{"compound": "SrMg5P4", "space_group": "#164", "method": "DFT (r2SCAN)", "volume of the conventional unit cell (10 atoms) [Å³]": 212.2}
{"compound": "Mg3MoP4", "space_group": "#31", "method": "vdW-DF2", "volume of the conventional unit cell (16 atoms) [Å³]": 403.9}
{"compound": "FeSe", "space_group": "#194", "method": "DFT-LDA", "remark": "doubtful: it relaxed to a cell whose proportions differ from the given one's by over 8%", "volume of the conventional unit cell (4 atoms) [Å³]": 53.83}
{"compound": "IrCo", "space_group": "#166", "method": "DFT-LDA", "volume of the conventional unit cell (hexagonal axes) [Å³]": 72.94, "number of atoms in the cell": 6}
{"compound": "tetragonal BiOI", "method": "HSE06+D3", "volume of the conventional unit cell [Å³]": 139.3, "number of formula units Z": 2, "volume per atom [Å³]": 23.21}
{"compound": "ZrPtGe2", "space_group": "#26", "method": "DFT (PBEsol)", "volume of the conventional unit cell [Å³]": 140.5, "number of formula units Z": 2}
{"compound": "PtCuPTe2", "space_group": "#36", "method": "MACE-MPA-0 (machine-learned potential)", "volume of the conventional unit cell [Å³]": 439.5, "number of atoms in the cell": 20, "volume per atom [Å³]": 21.97}
{"compound": "LaAgSb2", "space_group": "P4/nmm", "method": "DFT (PBEsol)", "volume of the conventional unit cell [Å³]": 204.0, "number of formula units Z": 2}
{"compound": "Cs2SnBr2I4", "space_group": "#139", "method": "PET-OMat-S (machine-learned potential)", "volume of the conventional unit cell [Å³]": 830.1, "number of atoms in the cell": 18, "volume per atom [Å³]": 46.12}
{"compound": "Cr2F5", "space_group": "#2", "method": "DFT (r2SCAN)", "volume of the conventional unit cell (Z = 2) [Å³]": 169.8, "volume per atom [Å³]": 12.13}
{"compound": "CoAuSn8", "space_group": "#21", "method": "DFT (PBEsol)", "volume of the conventional unit cell (Z = 2) [Å³]": 471.8}
{"compound": "alpha-Sn", "space_group": "Fd-3m", "method": "DFT (r2SCAN)", "volume of the conventional unit cell [Å³]": 283.3, "number of atoms in the cell": 8}